DFT results

Crystal  Space group  System  Method  Remark  Result
Na4GaI2Cl3  Cm  -  GGA-PBEsol  -  isotropic shear modulus μ (Hill approximation) 10.52 GPa; modulus of elasticity (Hill average) 27.05 GPa; frequency of the highest optical mode at Γ in the computed cell 191.8 cm⁻¹; energy of mixing ΔE$_{mix}$ (reference states: Na$_{4}$GaI$_{5}$ and Na$_{4}$GaCl$_{5}$, both in space group C2/m) 25.61 meV atom⁻¹; Poisson's ratio (Hill) 0.285; polycrystalline longitudinal sound velocity 3.296 km s⁻¹
trigonal titanium molybdenum nitride TiMoN$_{2}$  P$\bar{3}$m1  -  MACE-MPA-0 (machine-learned potential)  -  isotropic shear modulus μ (Hill approximation) 164.7 GPa; modulus of elasticity (Hill average) 428.8 GPa; elastic modulus C$_{11}$ 578.7 GPa; elastic modulus C$_{12}$ 233.1 GPa; elastic modulus C$_{13}$ 230.6 GPa; elastic modulus C$_{33}$ 709.5 GPa
orthorhombic Ti$_{5}$Sn intermetallic  Cmmm  -  HISS  -  isotropic shear modulus μ (Hill approximation) 68.08 GPa; modulus of elasticity (Hill average) 172.6 GPa; Poisson's ratio (Hill) 0.268; polycrystalline longitudinal sound velocity 6.184 km s⁻¹; polycrystalline shear wave velocity 3.482 km s⁻¹; Debye temperature from elastic constants 443.0 K
trigonal BaVSbO$_{6}$  P312  -  PET-OMAD-S (machine-learned potential)  -  isotropic shear modulus μ (Hill approximation) 36.54 GPa; modulus of elasticity (Hill average) 96.59 GPa; elastic modulus C$_{11}$ 196.8 GPa; elastic modulus C$_{12}$ 104.4 GPa; elastic modulus C$_{13}$ 49.91 GPa; elastic modulus C$_{33}$ 94.45 GPa
orthorhombic zirconium tantalum boride ZrTaB$_{4}$  Immm  -  PET-MAD-S 1.6 (machine-learned potential)  -  isotropic shear modulus μ (Hill approximation) 206.2 GPa; modulus of elasticity (Hill average) 468.1 GPa; Poisson's ratio (Hill) 0.135; polycrystalline longitudinal sound velocity 7.348 km s⁻¹; polycrystalline shear wave velocity 4.774 km s⁻¹; Debye temperature from elastic constants 732.2 K
tetragonal PtFe$_{6}$Ni$_{7}$ intermetallic  P4/mmm  -  PET-OMat-S (machine-learned potential)  -  isotropic shear modulus μ (Hill approximation) 83.19 GPa; modulus of elasticity (Hill average) 216.9 GPa; elastic modulus C$_{11}$ 335.4 GPa; elastic modulus C$_{12}$ 58.51 GPa; elastic modulus C$_{13}$ 151.2 GPa; elastic modulus C$_{33}$ 267.6 GPa
NaBe4As3  R-3m  -  PET-MAD-S 1.6 (machine-learned potential)  -  isotropic shear modulus μ (Hill approximation) 49.86 GPa; modulus of elasticity (Hill average) 118.2 GPa; elastic modulus C$_{11}$ 162.6 GPa; elastic modulus C$_{12}$ 30.81 GPa; elastic modulus C$_{13}$ 17.92 GPa; elastic modulus C$_{33}$ 115.9 GPa
tetragonal MgV$_{4}$Co$_{5}$ intermetallic  P4/mmm  -  SevenNet-0 (machine-learned potential)  -  isotropic shear modulus μ (Hill approximation) 30.85 GPa; modulus of elasticity (Hill average) 87.20 GPa; elastic modulus C$_{11}$ 177.1 GPa; elastic modulus C$_{12}$ 157.3 GPa; elastic modulus C$_{13}$ 160.1 GPa; elastic modulus C$_{33}$ 210.7 GPa
orthorhombic TaTiW$_{2}$ intermetallic  Pmma  superlattice with 2/2 periodicity  PET-MAD-S 1.6 (machine-learned potential)  -  isotropic shear modulus μ (Hill approximation) 41.18 GPa; modulus of elasticity (Hill average) 115.4 GPa; Poisson's ratio (Hill) 0.401; polycrystalline longitudinal sound velocity 4.064 km s⁻¹; polycrystalline shear wave velocity 1.655 km s⁻¹; Debye temperature from elastic constants 219.3 K
geikielite (MgTiO3)  R-3  -  GGA-PBEsol  -  isotropic shear modulus μ (Hill approximation) 89.96 GPa; modulus of elasticity (Hill average) 230.4 GPa; elastic modulus C$_{11}$ 331.5 GPa; elastic modulus C$_{12}$ 144.8 GPa; elastic modulus C$_{13}$ 93.56 GPa
tetragonal ordered In$_{0.8}$Ga$_{0.2}$As$_{0.8}$Sb$_{0.2}$  I$\bar{4}$m2  -  MACE-MPA-0 (machine-learned potential)  -  isotropic shear modulus μ (Hill approximation) 20.70 GPa; modulus of elasticity (Hill average) 54.57 GPa; elastic modulus C$_{11}$ 82.86 GPa; elastic modulus C$_{12}$ 23.67 GPa; elastic modulus C$_{13}$ 42.65 GPa; elastic modulus C$_{33}$ 66.47 GPa
tetragonal MoAg$_{7}$ intermetallic  I4/mmm  -  EAM (force field)  not the ground state  isotropic shear modulus μ (Hill approximation) 31.98 GPa; modulus of elasticity (Hill average) 86.68 GPa; frequency of the highest optical mode at Γ in the computed cell 185.2 cm⁻¹; Poisson's ratio (Hill) 0.355; polycrystalline longitudinal sound velocity 3.719 km s⁻¹; polycrystalline shear wave velocity 1.762 km s⁻¹
cubic magnesium molybdenum telluride MgMo$_{5}$Te$_{8}$  F$\bar{4}$3m  -  MACE-MPA-0 (machine-learned potential)  -  isotropic shear modulus μ (Hill approximation) 13.27 GPa; modulus of elasticity (Hill average) 37.66 GPa; elastic modulus C$_{11}$ 106.0 GPa; elastic modulus C$_{12}$ 63.30 GPa; elastic modulus C$_{44}$ 9.56 GPa; Poisson's ratio (Hill) 0.419
monoclinic hafnium niobium vanadium nitride HfNbVN$_{3}$  Cm  -  PET-OMAD-S (machine-learned potential)  -  isotropic shear modulus μ (Hill approximation) 184.2 GPa; modulus of elasticity (Hill average) 453.4 GPa; Poisson's ratio (Hill) 0.231; polycrystalline longitudinal sound velocity 7.330 km s⁻¹; polycrystalline shear wave velocity 4.336 km s⁻¹; Debye temperature from elastic constants 657.4 K
orthorhombic cesium mercury aluminum telluride CsHg$_{2}$AlTe$_{4}$  I222  -  r²SCAN  -  isotropic shear modulus μ (Hill approximation) 7.40 GPa; modulus of elasticity (Hill average) 18.56 GPa; Poisson's ratio (Hill) 0.255; polycrystalline longitudinal sound velocity 2.016 km s⁻¹; polycrystalline shear wave velocity 1.157 km s⁻¹